MgCd3S4 (P-43m) / DFT (LDA) / cell volume V (8 atoms) 186.6 Å³